At the r²SCAN+U level, MnAlO3 [P-1] shows an isochoric molar heat capacity at 50 K of 4.0 J/(mol K), an isochoric molar heat capacity at 100 K of 22.0 J/(mol K), an isochoric molar heat capacity at 200 K of 62.0 J/(mol K), an isochoric molar heat capacity at 298 K of 87.0 J/(mol K), an isochoric molar heat capacity at 600 K of 113.0 J/(mol K) and an isochoric molar heat capacity at 1000 K of 120.0 J/(mol K).
According to r²SCAN+U, GdFeO3-type SmTiO3 has an isochoric molar heat capacity at 50 K of 14.5 J/(mol K), an isochoric molar heat capacity at 100 K of 39.5 J/(mol K), an isochoric molar heat capacity at 200 K of 80.0 J/(mol K), an isochoric molar heat capacity at 298 K of 99.5 J/(mol K), an isochoric molar heat capacity at 600 K of 117.5 J/(mol K) and an isochoric molar heat capacity at 1000 K of 122.0 J/(mol K).
According to r²SCAN+rVV10, copper(II) hexafluoroantimonate (CuSb2F12) [P-1] has an isochoric molar heat capacity at 50 K of 68 J/(mol K), an isochoric molar heat capacity at 100 K of 153 J/(mol K), an isochoric molar heat capacity at 200 K of 253 J/(mol K), an isochoric molar heat capacity at 298 K of 302 J/(mol K), an isochoric molar heat capacity at 600 K of 351 J/(mol K) and an isochoric molar heat capacity at 1000 K of 366 J/(mol K).
According to r²SCAN, Ca2BiHfO6 [R3] has an isochoric molar heat capacity at 50 K of 33 J/(mol K), an isochoric molar heat capacity at 100 K of 93 J/(mol K), an isochoric molar heat capacity at 200 K of 173 J/(mol K), an isochoric molar heat capacity at 298 K of 208 J/(mol K), an isochoric molar heat capacity at 600 K of 237 J/(mol K) and an isochoric molar heat capacity at 1000 K of 245 J/(mol K).
At the r²SCAN level, La3YSc4O12 [Pm] shows an isochoric molar heat capacity at 50 K of 60 J/(mol K), an isochoric molar heat capacity at 100 K of 166 J/(mol K), an isochoric molar heat capacity at 200 K of 326 J/(mol K), an isochoric molar heat capacity at 298 K of 402 J/(mol K), an isochoric molar heat capacity at 600 K of 470 J/(mol K) and an isochoric molar heat capacity at 1000 K of 488 J/(mol K).
At the r²SCAN level, γ′-Fe3PtN shows an isochoric molar heat capacity at 50 K of 31.5 J/(mol K), an isochoric molar heat capacity at 100 K of 66.0 J/(mol K), an isochoric molar heat capacity at 200 K of 95.0 J/(mol K), an isochoric molar heat capacity at 298 K of 107.5 J/(mol K), an isochoric molar heat capacity at 600 K of 119.5 J/(mol K) and an isochoric molar heat capacity at 1000 K of 122.5 J/(mol K).
According to r²SCAN+U, CaV2O(PO4)2 [Pnma] has an isochoric molar heat capacity at 50 K of 29 J/(mol K), an isochoric molar heat capacity at 100 K of 90 J/(mol K), an isochoric molar heat capacity at 200 K of 179 J/(mol K), an isochoric molar heat capacity at 298 K of 232 J/(mol K), an isochoric molar heat capacity at 600 K of 305 J/(mol K) and an isochoric molar heat capacity at 1000 K of 330 J/(mol K).
According to r²SCAN+rVV10, CmHBr2 [P6_3/mmc] has an isochoric heat capacity (50 K) of 1.06 k_B per atom, an isochoric heat capacity (100 K) of 1.80 k_B per atom, an isochoric heat capacity (200 K) of 2.15 k_B per atom, an isochoric heat capacity (298 K) of 2.33 k_B per atom, an isochoric heat capacity (600 K) of 2.69 k_B per atom and an isochoric heat capacity (1000 K) of 2.87 k_B per atom.
According to r²SCAN+U, Sr6BiFe(BO3)6 [R-3] has an isochoric molar heat capacity at 50 K of 112 J/(mol K), an isochoric molar heat capacity at 100 K of 275 J/(mol K), an isochoric molar heat capacity at 200 K of 451 J/(mol K), an isochoric molar heat capacity at 298 K of 550 J/(mol K), an isochoric molar heat capacity at 600 K of 694 J/(mol K) and an isochoric molar heat capacity at 1000 K of 755 J/(mol K).
According to r²SCAN+rVV10, Cu(O2)F [C222_1] has an isochoric molar heat capacity at 50 K of 12.0 J/(mol K), an isochoric molar heat capacity at 100 K of 32.4 J/(mol K), an isochoric molar heat capacity at 200 K of 60.8 J/(mol K), an isochoric molar heat capacity at 298 K of 75.2 J/(mol K), an isochoric molar heat capacity at 600 K of 91.2 J/(mol K) and an isochoric molar heat capacity at 1000 K of 96.4 J/(mol K).
At the r²SCAN level, Sr2ZnPtO6 [R-3] shows an isochoric molar heat capacity at 50 K of 48 J/(mol K), an isochoric molar heat capacity at 100 K of 109 J/(mol K), an isochoric molar heat capacity at 200 K of 177 J/(mol K), an isochoric molar heat capacity at 298 K of 208 J/(mol K), an isochoric molar heat capacity at 600 K of 237 J/(mol K) and an isochoric molar heat capacity at 1000 K of 245 J/(mol K).
According to r²SCAN+rVV10, C8H10O8P2U [P21/c] has an isochoric molar heat capacity at 50 K of 64 J/(mol K), an isochoric molar heat capacity at 100 K of 133 J/(mol K), an isochoric molar heat capacity at 200 K of 235 J/(mol K), an isochoric molar heat capacity at 298 K of 319 J/(mol K), an isochoric molar heat capacity at 600 K of 493 J/(mol K) and an isochoric molar heat capacity at 1000 K of 592 J/(mol K).